Simulation summary

PbVF₆ in R3̄m, rhombohedral
functional: GGA-PBEsol
remark: another spin order may be lower
magnetic moment: 1.00 μB/formula unit

Cs3Bi2(PO4)3 in C2/c
functional: r²SCAN
total spin moment: 0.00 μB per formula unit